First-principles data

Compound  Symmetry  Case  Functional  Remark  Result
TiCrMn2  P4/mmm  -  r2SCAN meta-GGA  metallic, and in good metals electrons carry most of the heat  K/G 1.17; v_l 5.22 km s⁻¹; S-wave velocity V_S 3.29 km s⁻¹; average speed of sound 3.63 km s⁻¹; Debye temp. 445 K; κ_min 1.1 W/m·K
diamond cubic elemental silicon  -  antimony-selenium pair (Sb_Si–Se_Si)  r2SCAN meta-GGA  -  pair binding energy for Sb_Si• + Se_Si• -> (Sb_Si–Se_Si)•• (positive = bound) -0.27 eV; pair binding energy for Sb_Si• + Se_Si× -> (Sb_Si–Se_Si)• (positive = bound) 0.45 eV